Compound	Space group	Theory	Result
Sn3Si3GeC3	Cm	r2SCAN	conventional cell volume (Z = 2) 339.6 Å³
TaWIr10	C2/m	HSE06	cell volume 344.5 Å³; number of atoms in the cell 24; volume per atom 14.36 Å³
AuIrO2 (gold iridium oxide)	P63/mmc	SevenNet-l3i5 (machine-learned potential)	conventional cell volume 111.3 Å³; number of formula units Z 2
NaCl-type lithium bromide	-	PBE	unit cell volume (Z = 4) 166.9 Å³; volume per atom 20.86 Å³
FeCo2Sn2S2	C2/m	PBEsol	volume of the conventional unit cell 209.0 Å³; number of atoms in the cell 14; volume per atom 14.93 Å³
intermetallic Gd6Pt13Ga4	Im-3m	PBE+U	cell volume (Z = 2) 888.3 Å³
Cu2SnTe3 (copper tin telluride)	Cm	PBEsol	volume of the unit cell 335.1 Å³; number of atoms in the cell 12
intermetallic Sc3Ga4Al7	C2/m	r2SCAN	unit cell volume 481.3 Å³; number of formula units Z 2